1. P6/mmm YCu5(11-21) on I4/mmm TaNi2(112): r2SCAN+rVV10 W_sep 4.25 J m-2, closest atomic contact across the interface 2.38 Å, ΔΦ (YCu₅ relative to TaNi₂) -0.53 eV
2. cubic Nb₃Pt(100) grown on orthorhombic Bi₂TeO₆(010): r2SCAN+rVV10 (remark: this method failed a lab check: work of separation) W_sep 4.06 J m-2
3. hexagonal Ti₂GaC(0001) grown on cubic BAs(110): r2SCAN+rVV10 (remark: this method failed a lab check: work of separation) W_sep 3.71 J m-2
4. P63mc GaN(11-20) on R-3c Fe2O3(01-12): r2SCAN+rVV10 W_sep 2.67 J m-2, closest atomic contact across the interface 1.91 Å, interface dipole -0.0571 eV
5. orthorhombic Si₂N₂O(110) grown on cubic HfO₂(110): r2SCAN+rVV10 W_sep 2.40 J m-2, closest atomic contact across the interface 1.65 Å, interface dipole 2.48 eV
6. cubic CdSe(111)A grown on rhombohedral GeSb₂Te₄(0001): r2SCAN+rVV10 W_sep 0.36 J m-2, closest atomic contact across the interface 3.19 Å, interface dipole 0.40 eV
7. cubic LaRu₂(111) grown on trigonal HfTe₂(0001): r2SCAN+rVV10 W_sep 1.41 J m-2, closest atomic contact across the interface 2.61 Å, ΔΦ (LaRu₂ relative to HfTe₂) -2.07 eV
8. tetragonal Ba₂SnO₄(001) grown on cubic SiC₂N₄(100): r2SCAN+rVV10 W_sep 0.64 J m-2, closest atomic contact across the interface 1.58 Å, interface dipole -2.60 eV
9. L12 NbRh₃(100) grown on cubic TiN(100): r2SCAN+rVV10 W_sep 2.63 J m-2, closest atomic contact across the interface 2.29 Å, ΔΦ (NbRh₃ relative to TiN) 1.85 eV
10. hexagonal ZrNi₃(0001) grown on bcc W(111), fit 2: r2SCAN+rVV10 W_sep 4.58 J m-2, closest atomic contact across the interface 2.38 Å, ΔΦ (ZrNi₃ relative to W) 0.443 eV
11. body-centered tetragonal In(110) grown on α-V₃S(100), fit 4: r2SCAN+rVV10 W_sep 2.14 J m-2, closest atomic contact across the interface 2.76 Å, ΔΦ (In relative to V₃S) 0.477 eV
12. Fm-3m GdSb(100) on R32 Ni3Se2(10-11): r2SCAN+rVV10 W_sep 0.901 J m-2, closest atomic contact across the interface 2.58 Å, ΔΦ (GdSb relative to Ni₃Se₂) -0.553 eV
13. rhombohedral MgAl₂Se₄(0001) grown on hexagonal MoSe₂(0001): r2SCAN+rVV10 W_sep 0.250 J m-2, closest atomic contact across the interface 3.68 Å, interface dipole -0.111 eV
14. Na(110)/C40-type VSi₂(11−21): r2SCAN+rVV10 W_sep 1.22 J m-2, adhesion work (no more than twice the surface energy of the metal) 0.53 J m-2, contact angle 0 °, interfacial distance 2.38 Å
15. cubic TiCoSb(110) grown on cubic Ge(110), fit 3: r2SCAN+rVV10 W_sep 2.48 J m-2, closest atomic contact across the interface 2.35 Å, interface dipole -0.362 eV
16. tetragonal SrWO₄(101) grown on rhombohedral InSe(0001): r2SCAN+rVV10 W_sep 0.296 J m-2, closest atomic contact across the interface 3.11 Å, interface dipole -0.280 eV
17. F-43m InP(100) on I-42d CdSnAs2(100), fit 3: r2SCAN+rVV10 W_sep 1.82 J m-2, minimum atom–atom separation across the interface 2.56 Å
18. orthorhombic Fe₃Al₂Si₄(001) grown on rhombohedral MgCN₂(01-12): r2SCAN+rVV10 (remark: this method failed a lab check: work of separation) W_sep 1.08 J m-2
19. I41/amd HfSiO4(100) on Imma Zn2SnO4(001) [spinel (100)]: r2SCAN+rVV10 W_sep 1.47 J m-2, closest atomic contact across the interface 2.04 Å, interface dipole 0.766 eV
20. tetragonal SrMoO₄(001) grown on trigonal SrMg₂As₂(0001): r2SCAN+rVV10 W_sep 0.92 J m-2, closest atomic contact across the interface 1.98 Å, interface dipole -0.19 eV
21. cubic LaSb(100) grown on rutile IrO₂(100), fit 3: r2SCAN+rVV10 W_sep 2.60 J m-2, closest atomic contact across the interface 2.06 Å, ΔΦ (LaSb relative to IrO₂) -2.33 eV
22. tetragonal Sr₄As₂O(001) grown on cubic Si(100): r2SCAN+rVV10 W_sep 1.21 J m-2, closest atomic contact across the interface 2.37 Å, interface dipole -1.93 eV
23. tetragonal RbN₃(112) grown on TiO₂(100) [P4₂/mnm]: r2SCAN+rVV10 W_sep 0.577 J m-2, closest atomic contact across the interface 2.24 Å, interface dipole -2.26 eV
24. Im-3m Na(110) on C2/m Pt3Si(110): r2SCAN+rVV10 W_sep 1.81 J m-2, closest atomic contact across the interface 2.78 Å, ΔΦ (Na relative to Pt₃Si) -2.62 eV